Computed values

Crystal & Space group & Case & Method & Remark & Result \\
\hline
Ge2Te3 & R-3m, No. 166 & - & r2SCAN+rVV10 & - & free-carrier plasma energy without interband screening 4.43 eV; minimum principal-axis bare plasma energy ħω_p,min 3.50 eV; lowest volume plasmon energy Ep 17.01 eV; percentage of solar radiation absorbed by an opaque slab 46 %; fraction of daylight transmitted by a 10-nm-thick film 28 %; hyperbolic bandwidth 0.00 eV \\
LaPdZnGe2 & I-4m2 & (100) surface, 4.2 Å film & MS-PBEl & doubtful & electron work function 3.93 eV \\
amorphous Hf0.54Zr0.33Al0.13O1.935 & - & - & r2SCAN+rVV10 & a learned potential made the glass & harmonic vibrational heat capacity per unit mass at 100 K 0.133 J/g·K; harmonic vibrational heat capacity per unit mass at 150 K 0.205 J/g·K; harmonic vibrational heat capacity per unit mass at 200 K 0.263 J/g·K; harmonic vibrational heat capacity per unit mass at 250 K 0.307 J/g·K; harmonic vibrational heat capacity per unit mass at 300 K 0.339 J/g·K; harmonic vibrational heat capacity per unit mass at 400 K 0.380 J/g·K \\
RuCoLa2O6 & P2_1/c, No. 14 & - & r2SCAN+U & - & energy separation to the next valence band of the same spin 0.50 eV \\
HfRb2Ge3O9 & P6_3/m, No. 176 & - & r2SCAN & - & energy separation ΔE to the next valence band 0.00 eV \\
Al7BN8 & Cm, No. 8 & Na-for-B substitution & r2SCAN with HSE06 band edges & further charges may be stable & zero-phonon line (ZPL) for electron capture at q = -1 3.37 eV; reorganization energy for electron capture by the q = -1 defect 0.70 eV; average phonon energy for electron capture in charge state -1 84 meV; lower-bound estimate of the Huang–Rhys parameter S for electron trapping in charge state -1 8.4; classical ΔEb for nonradiative electron capture at charge -1 2.54 eV; PL band maximum ħω_max for radiative capture of a CBM electron in charge state -1 2.67 eV \\
Sb4P6Se18 & P2_1/c, No. 14 & (001) face, top layer Se, then Se, from the bulk band edges & r2SCAN+rVV10 & - & surface electron affinity (EA) 4.16 eV \\
Sn2Ni5 & P4/mmm, No. 123 & at the lattice parameters of Pt5Sn2 & WC & - & calculated E_gap 0.00 eV \\